Simulation summary

We ran rev-vdW-DF2 on Ba6Zn2HgIn3 in Immm (+6.75% shear strain between [010] and [100]) and found that its D(E) averaged from about 0.4 eV below to about 0.4 eV above EF is 0.764 states/eV per atom.
When Ni2PdTiO6 in R3 (for T = 600 K) is calculated with r2SCAN+U, the lattice thermal conductivity κL of an individual 100 nm crystallite along the a axis is 4.8 W/(m·K), the κL along b in a single 100 nm grain is 4.8 W/(m·K) and the phonon thermal conductivity in the c direction inside one 100 nm grain is 4.7 W/(m·K).
When CaAgTeF in P4/nmm is calculated with r²SCAN, the 298 K rms displacement ⟨u_c²⟩^(1/2) of fluorine atoms is 0.109 Å and the rms vibrational amplitude of fluorine in a direction perpendicular to c at 298 K is 0.109 Å.
We ran r2SCAN with HSE06 band edges on Si on C's site in Mg2B24C in P-4n2 (in the growth that favours it most) and found that its defect formation energy E^f for a mid-gap Fermi level is 1.37 eV.
When MgZnTeSe in R3m is calculated with r2SCAN+rVV10, the centroid of the Mg-projected phonon DOS is 240 1/cm, the centroid of the Zn-projected phonon DOS is 143 1/cm, the centroid of the Te-projected phonon DOS is 113 1/cm and the centroid of the Se-projected phonon DOS is 139 1/cm.
We ran HSE on a (010) slab of Mg2AgInS4 in Cm (film thickness 6.1 Å) and found that its computed min. direct gap is 2.086 eV.
We ran r2SCAN+rVV10 with HSE06 band edges on v_{C} in C19H13BrO3S in P-1 (2i position, fractional coordinates 0.1, 0.12, 0.43) and found that its no. of unpaired e⁻ (charge 0) is 0.00 and its no. of unpaired e⁻ (charge -1) is 1.
When ilmenite-type ZnTiO3 in R-3 (+1% uniaxial strain along [0001], other dimensions held) is calculated with DD-RSH-CAM, the computed min. direct gap is 5.996 eV. When unstrained ZnTiO3 (R-3) is measured, the band gap is 3.1 eV.
When Ba4AgAuO6 in Cmcm is calculated with r²SCAN, the root mean square displacement (RMSD) of Au along the crystallographic a axis at 298 K is 0.068 Å, the square root of the b-axis mean-square displacement of Au at 298 K is 0.079 Å, the 298 K rms displacement ⟨u_c²⟩^(1/2) of gold atoms is 0.078 Å, the root mean square displacement (RMSD) of O along the crystallographic a axis at 298 K is 0.088 Å, the square root of the b-axis mean-square displacement of O at 298 K is 0.109 Å and the 298 K rms displacement ⟨u_c²⟩^(1/2) of oxygen atoms is 0.115 Å.
When a (11-20) slab of MgZn4S3Te2 in R3m (film thickness 8.0 Å) is calculated with GGA-PBEsol, the surface electron affinity χ is 3.55 eV.
When La2Ag3In in Cm is calculated with BLYP, the computed E_gap is 0.00 eV.
When electrons in BaMgH4 in Cmcm is calculated with HSE06+SOC, the thermopower S with 1e+18 carriers/cm³ at 900 K is -696 μV/K, the thermopower S with 1e+19 carriers/cm³ at 900 K is -499 μV/K, the thermopower S with 1e+20 carriers/cm³ at 900 K is -306 μV/K and the thermopower S with 1e+21 carriers/cm³ at 900 K is -142 μV/K.
We ran r²SCAN on Mg6AlSn in Amm2 and found that its formation energy is -0.01 eV atom⁻¹.
We ran r²SCAN on BaZrF6 in Cmme and found that its formation energy is -4.16 eV atom⁻¹.
When Ta3W3Mo2 in P-1 is calculated with optB88-vdW, the D(E) averaged from about 0.4 eV below to about 0.4 eV above EF is 0.527 states/eV per atom.
When V2PtGe in P4/mmm is calculated with r²SCAN, the atomic volume is 14.3 Å^3/atom.